According to DD-RSH-CAM, fluorine replacing sulfur (FS) in AsS₂ (P2₁, monoclinic) (at (0.32, 0.51, 0.44), Wyckoff 2a) (remark: further charges may be stable) has a (+/−) CTL above the VBM of 1.47 eV and a (+/−) CTL below the CBM of 0.81 eV. At the DFT (r2SCAN) level, Y₂RhPt₃Al₄ (P-4m2, tetragonal) shows an aluminum 3p occupation number per atom of 2.2 and a band center ε_3p − EF of occupied Al states of -3.43 eV. At the SevenNet-l3i5 (machine-learned potential) level, WTi₂VC₄ (Pmm2, orthorhombic) (remark: without LO-TO splitting) shows a maximum zone-center phonon frequency (no LO-TO splitting) of 654 cm⁻¹. According to DFT (r2SCAN), La₆RhAu₂C (P2₁/c, monoclinic) has a heat of formation of -0.58 eV per atom. According to r2SCAN+rVV10, A15 Cr₃Si(100)/tetragonal Sr₄As₂O(001) (remark: this method failed a lab check: work of separation) has a work of separation W_sep of 1.45 J/m². At the r2SCAN+rVV10 with HSE06 band edges level, the hexagonal VP(10-10)/β-Lu₂Si₂O₇(110) interface (remark: this method failed a lab check: a barrier's change between two metals on one substrate) shows an n-type barrier height of 2.45 eV and a p-type barrier height of 4.27 eV. According to r2SCAN+rVV10, CrPS4 (P-1) has a heat of formation of -0.58 eV per atom. At the r2SCAN+rVV10 level, ZnC₈O₄F₄·4H₂O (P-1, triclinic) shows a conduction-band effective mass of 6.50 mₑ. At the r2SCAN+rVV10 level, C18H34N4NiO14 (P-1) shows an electron DOS effective mass of 9.8 mₑ, an effective density of states in the conduction band at 300 K of 7.7e+20 cm^-3, an energy of the next same-spin conduction band above the lowest conduction band of 0.17 eV, an exchange splitting between the conduction band minima of the two spin channels of 0.00 eV, a valence-band density-of-states effective mass of 13 mₑ and an effective density of states in the valence band at 300 K of 1.2e+21 cm^-3. At the DFT-PBEsol level, vacancy-ordered double perovskite rubidium hexachlorostannate (ε_[001] = +1%, uniaxial) shows an E(ε) − E(0) of 0.120 meV/atom and a uniaxial normal stress (compression negative) of 0.135 GPa. According to DFT (r2SCAN), MoSiGe (P3212) has a cell volume per atom of 14.1 Å^3/atom. At the DFT (r2SCAN) level, Cu2MnS3 (C2/m) shows a product of resistivity and electron mean free path along the least favourable axis of 66.8 ×10⁻¹⁶ Ω m² and a spin polarization P of the electric current of 93 %. According to DFT (r2SCAN), Ba2CuAu3As4 (P-4m2) has a color coordinate L* of 70, a CIELAB a* of 1, a b* coordinate in CIELAB colour space of 0.00 and a C* of 1. At the r2SCAN+rVV10 level, a (221) slab of Mg₃MnSe₄ (P-43m, cubic) (remark: may be polar) shows a surface energy γ of 0.84 J/m². According to PET-OMAD-S (machine-learned potential), 4H-silicon carbide has an elastic stiffness constant C44 of 148.3 GPa, a Poisson's ratio (Voigt–Reuss–Hill average) of 0.175, an empirically estimated Vickers hardness of 26.71 GPa, a polycrystalline longitudinal sound velocity of 11.81 km/s, an aggregate shear-wave velocity VS of 7.416 km/s and a Debye temperature (elastic) of 1115 K. As measured, SiC (P63mc) has a C44 of 163 GPa (4H, 300 K), a Poisson's ratio of 0.14 (4H, single crystal, 298 K), a Knoop hardness of 23.9 GPa (4-layer polytype, ceramic, 300 g load, mixed 4H/6H, powder with 0.98 wt% O, 3.12 g/cm3), a longitudinal speed of sound of 13.5 km/s (4H) and a Debye temperature of 1300 K (4H, 300 K). As measured, SiC (phase not stated) has a transverse speed of sound of 7220 m/s, or 7.22 km/s (ceramic, sintered, high density plate, ultrasound). At the DFT (r2SCAN) level, Ba₄Ta₂O₉ (P6₃/m, hexagonal) shows a rigidity modulus of 34.7 GPa, a Young modulus of 91.4 GPa, a Poisson's ratio (μ) of 0.32, a density of 6.59 g cm⁻³, an incompressibility K of 81.1 GPa and a Ranganathan–Ostoja-Starzewski anisotropy index of 0.09.